Calculated properties

| compound | space group | system | functional | remark | ΔEf [eV/atom] |
|---|---|---|---|---|---|
| trigonal PbSb2B6N6Te | P3, no. 143 | - | rev-vdW-DF2 | - | -1.01 |
| trigonal SnAg2As2 | P-3m1, no. 164 | - | DFT (PBEsol) | - | 0.08 |
| orthorhombic Sn7PaCr8GeAs7O48 | Cmm2, no. 35 | - | hybrid DFT (HSE06) | - | -1.78 |
| GaAl2BAs4 | Pm | - | DFT (r2SCAN) | - | -0.34 |
| tetragonal AgPd2Mg | P4/mmm, no. 123 | - | r²SCAN+rVV10 | doubtful: it includes the strain energy of another functional's geometry | -0.42 |
| Nb2MnAu9 | P4/mmm | - | hybrid DFT (HSE06) | doubtful: it includes the strain energy of another functional's geometry | 0.07 |
| orthorhombic CaNiMnO9P2 | Pnma, no. 62 | - | r²SCAN+U | - | -2.42 |
| cubic InCd3 | Pm-3m, no. 221 | - | DFT (r2SCAN) | - | 0.03 |
| orthorhombic Ga4Y | Pnma, no. 62 | without spin polarization | DFT (r2SCAN) | - | -0.44 |
| hexagonal GaZn15 | P-6m2, no. 187 | - | DFT (r2SCAN) | - | 0.02 |
| Zr2N2Te | P-3m1 | - | hybrid DFT (HSE06) | - | -1.57 |
| orthorhombic Pt2NiFe | Cmmm, no. 65 | - | DFT (r2SCAN) | - | -0.25 |